Calculated properties

With DFT-r2SCAN, we obtain for V2Pd in P4/nmm an energy above the hull (EAH) of 1 meV/atom, a cohesion energy of 4.68 eV/atom, a total DOS at the Fermi energy of 0.78 per eV per atom, a Sommerfeld parameter γ from the bare DOS at E_F of 5.52 mJ/(mol K²) and a density of 8.29 g/cm³.